Computed values

PdHgKF6 in C2 | r2SCAN shifted to the HSE06 gap | index of refraction at 589 nm for light polarized 17° from the c-axis: 1.55 | refractive index at 589 nm in a direction 19° from the a axis: 1.64 | refractive index n_b at 589 nm: 1.66
ScBa3Sb3 in P2_1/c | r2SCAN+rVV10 shifted to the HSE06 gap | refractive index n_b at 589 nm: 3.28 | index of refraction at 589 nm for light polarized 49° from the c-axis: 3.33 | refractive index at 589 nm in a direction 40° from the a axis: 3.69
BaPb2Br6 in P-31m | r2SCAN+rVV10 shifted to the HSE06 gap | ordinary refractive index at 589 nm: 2.08 | refractive index along the c axis at 589 nm: 2.05
C11H19NO in P-1 | r2SCAN+rVV10 shifted to the HSE06 gap | index of refraction at 589 nm for light polarized 34° from the c-axis: 1.55 | refractive index at 589 nm for light polarized at 53° to b: 1.63 | refractive index at 589 nm in a direction 17° from the a axis: 1.88
WNaBr6 in C2/c | r2SCAN+U+rVV10 shifted to the HSE06 gap | refractive index at 589 nm in a direction 13° from the a axis: 1.90 | index of refraction at 589 nm for light polarized 14° from the c-axis: 2.28 | refractive index n_b at 589 nm: 2.15
La2GeNbN5 in Cmc2_1 | r2SCAN shifted to the HSE06 gap | n (E ∥ a, λ = 589 nm): 3.27 | refractive index n_b at 589 nm: 3.01 | refractive index along the c axis at 589 nm: 2.96
PbBF4Br in C2/m | r2SCAN+rVV10 shifted to the HSE06 gap | refractive index n_b at 589 nm: 1.61 | index of refraction at 589 nm for light polarized 24° from the c-axis: 1.80 | refractive index at 589 nm in a direction 42° from the a axis: 1.85
Li4Dy3HoTe8 in R-3m | r2SCAN+rVV10 shifted to the HSE06 gap | ordinary refractive index at 589 nm: 3.25 | refractive index along the c axis at 589 nm: 2.98
SbCl4F in I-4 | r2SCAN+rVV10 shifted to the HSE06 gap | ordinary refractive index at 589 nm: 1.78 | refractive index along the c axis at 589 nm: 1.91
Rb2PdC2 in P-3m1 | r2SCAN shifted to the HSE06 gap | ordinary refractive index at 589 nm: 2.06 | refractive index along the c axis at 589 nm: 3.28
PdRb2IBr3 in Amm2 | r2SCAN+rVV10 shifted to the HSE06 gap | n (E ∥ a, λ = 589 nm): 1.70 | refractive index n_b at 589 nm: 2.04 | refractive index along the c axis at 589 nm: 2.10
Na3Mg2SbSe6 in C2/m | r2SCAN shifted to the HSE06 gap | refractive index along the c axis at 589 nm: 2.51 | refractive index n_b at 589 nm: 2.63 | index of refraction for 589 nm light polarized perpendicular to the bc-plane: 2.75
C8H7N3 in P21/c | r2SCAN+rVV10 shifted to the HSE06 gap | index of refraction at 589 nm for light polarized 38° from the c-axis: 1.64 | refractive index n_b at 589 nm: 1.86 | refractive index at 589 nm in a direction 34° from the a axis: 2.14
Mg2Rb2HF5 in P4/mmm | r2SCAN shifted to the HSE06 gap | ordinary refractive index at 589 nm: 1.51 | refractive index along the c axis at 589 nm: 1.52
K2CaZr3O8 in R3m | r2SCAN shifted to the HSE06 gap | ordinary refractive index at 589 nm: 1.86 | refractive index along the c axis at 589 nm: 1.71
Y4TbN5 in I4/mmm | r2SCAN shifted to the HSE06 gap | ordinary refractive index at 589 nm: 2.99 | refractive index along the c axis at 589 nm: 2.98
V6Ca10O25 in P-6 | r2SCAN shifted to the HSE06 gap | ordinary refractive index at 589 nm: 1.95 | refractive index along the c axis at 589 nm: 1.94
U3CdNa4N8 in R-3m | r2SCAN shifted to the HSE06 gap+SOC | ordinary refractive index at 589 nm: 3.15 | refractive index along the c axis at 589 nm: 2.32
C14H14N4 in P-1 | r2SCAN+rVV10 shifted to the HSE06 gap | refractive index at 589 nm for light polarized at 10° to b: 1.54 | refractive index at 589 nm in a direction 38° from the a axis: 1.89 | index of refraction at 589 nm for light polarized 53° from the c-axis: 2.12
In2CuAgS4 in I-4 | r2SCAN shifted to the HSE06 gap | ordinary refractive index at 589 nm: 2.78 | refractive index along the c axis at 589 nm: 2.69
C14H16B2F4N4 in P2_1/c | r2SCAN+rVV10 shifted to the HSE06 gap | index of refraction at 589 nm for light polarized 46° from the c-axis: 1.70 | refractive index n_b at 589 nm: 1.71 | refractive index at 589 nm in a direction 28° from the a axis: 2.94
RbNdSi(CN2)4 in I-4 | r2SCAN shifted to the HSE06 gap | ordinary refractive index at 589 nm: 1.90 | refractive index along the c axis at 589 nm: 1.64
YPrTl2Se4 in P2/m | r2SCAN+rVV10 shifted to the HSE06 gap | refractive index n_b at 589 nm: 2.95 | n (E ∥ a, λ = 589 nm): 2.96 | refractive index at 589 nm normal to the ab plane: 3.04
AgCaSeBr in R-3m | r2SCAN+rVV10 shifted to the HSE06 gap | ordinary refractive index at 589 nm: 2.34 | refractive index along the c axis at 589 nm: 2.37